Calculated properties

With r²SCAN+U, we obtain for orthorhombic Mn4LiO8 (space group P212121) a mean Bader charge on lithium atoms of 0.91 e, a mean Bader charge on manganese atoms of 1.94 e and a mean Bader charge on oxygen atoms of -1.09 e.